[DFT (r2SCAN)] Fe2P3S [Pm]: resistivity–mean free path product along the worst axis = 89.1 ×10⁻¹⁶ Ω m², spin polarization of the current = 9 %
[DFT (r2SCAN)] AlGaV [I4/mmm]: resistivity–mean free path product along the worst axis = 65.4 ×10⁻¹⁶ Ω m²
[DFT (r2SCAN)] Ca3Ag5 [P-62m]: resistivity–mean free path product along the worst axis = 18.4 ×10⁻¹⁶ Ω m²
[DFT (r2SCAN)] ordered Ba0.5Sr0.5ZnSi [P-3m1]: resistivity–mean free path product along the worst axis = 152 ×10⁻¹⁶ Ω m²
[DFT (r2SCAN)] Ca6In5Pd [Immm]: resistivity–mean free path product along the worst axis = 15.7 ×10⁻¹⁶ Ω m²
[r²SCAN+rVV10] NbTe8Ti4 [C2/m]: resistivity–mean free path product along the worst axis = 107 ×10⁻¹⁶ Ω m², spin polarization of the current = 72 %
[DFT (r2SCAN)] FeSi3Zr3 [C2/m]: resistivity–mean free path product along the worst axis = 41.6 ×10⁻¹⁶ Ω m²
[DFT (r2SCAN)] Ag4Sb [I4/m]: resistivity–mean free path product along the worst axis = 17.8 ×10⁻¹⁶ Ω m²
[DFT (r2SCAN)] VCo6Si [P4/mmm]: resistivity–mean free path product along the worst axis = 11.7 ×10⁻¹⁶ Ω m², spin polarization of the current = -15 %
[DFT (r2SCAN)] Ga4Ti5 [P63/mcm]: resistivity–mean free path product along the worst axis = 32.9 ×10⁻¹⁶ Ω m², spin polarization of the current = -3 %
[DFT (r2SCAN)] Ag3Y3Zn8 [Immm]: resistivity–mean free path product along the worst axis = 24.3 ×10⁻¹⁶ Ω m²
[DFT (r2SCAN)] LaNiSb [P63/mmc]: resistivity–mean free path product along the worst axis = 87.3 ×10⁻¹⁶ Ω m²
[DFT (r2SCAN)] Co3Ga2Ti [P4/mmm]: resistivity–mean free path product along the worst axis = 134 ×10⁻¹⁶ Ω m²
[DFT (r2SCAN)] Ni5Zn2Al [I4/mmm]: resistivity–mean free path product along the worst axis = 14.4 ×10⁻¹⁶ Ω m²
[DFT (r2SCAN)] PPdY [P21/m]: resistivity–mean free path product along the worst axis = 260 ×10⁻¹⁶ Ω m²
[DFT (r2SCAN)] Ba2CuSi [Amm2]: resistivity–mean free path product along the worst axis = 63.9 ×10⁻¹⁶ Ω m²
[r²SCAN+rVV10] CaSr3Te8Y3 [R-3m]: resistivity–mean free path product along the worst axis = 56.3 ×10⁻¹⁶ Ω m²
[DFT (r2SCAN)] Bi3Sc10Sn3 [P-62m]: resistivity–mean free path product along the worst axis = 68.1 ×10⁻¹⁶ Ω m², spin polarization of the current = 54 %
[DFT (r2SCAN)] Fe3MnV4 [P4/mmm]: resistivity–mean free path product along the worst axis = 21.3 ×10⁻¹⁶ Ω m², spin polarization of the current = 71 %
[DFT (r2SCAN)] AlGa2V [I-4m2]: resistivity–mean free path product along the worst axis = 79.3 ×10⁻¹⁶ Ω m²
[DFT (r2SCAN)] Ag5Al [Cm]: resistivity–mean free path product along the worst axis = 13.6 ×10⁻¹⁶ Ω m²
[DFT (r2SCAN)] MnCoGa2 [P4/mmm]: resistivity–mean free path product along the worst axis = 14.8 ×10⁻¹⁶ Ω m², spin polarization of the current = 0.0 %
[DFT (r2SCAN)] Sc4ZnZr [P4/mmm]: resistivity–mean free path product along the worst axis = 21.4 ×10⁻¹⁶ Ω m²
[DFT (r2SCAN)] Ag2Ca6Ni [P21/c]: resistivity–mean free path product along the worst axis = 44.0 ×10⁻¹⁶ Ω m²
[DFT (r2SCAN)] In2STi6 [P-62m]: resistivity–mean free path product along the worst axis = 49.6 ×10⁻¹⁶ Ω m²
[DFT (r2SCAN)] AsNi9Ti2 [P4/mmm]: resistivity–mean free path product along the worst axis = 68.3 ×10⁻¹⁶ Ω m²
[DFT (r2SCAN)] IrNb14Pd [Cmmm]: resistivity–mean free path product along the worst axis = 12.2 ×10⁻¹⁶ Ω m²
[DFT (r2SCAN)] Nb2Si6V [C222]: resistivity–mean free path product along the worst axis = 21.3 ×10⁻¹⁶ Ω m²
[DFT (r2SCAN)] LaPPd2Si [I4mm]: resistivity–mean free path product along the worst axis = 16.7 ×10⁻¹⁶ Ω m²
[DFT (r2SCAN)] BaIr2Sn2 [I4/mmm]: resistivity–mean free path product along the worst axis = 12.9 ×10⁻¹⁶ Ω m²
[DFT (r2SCAN)] TiAgZn4 [P6/mmm]: resistivity–mean free path product along the worst axis = 13.8 ×10⁻¹⁶ Ω m², spin polarization of the current = -12 %
[DFT (r2SCAN)] Ca2CuPt [P21/m]: resistivity–mean free path product along the worst axis = 38.0 ×10⁻¹⁶ Ω m²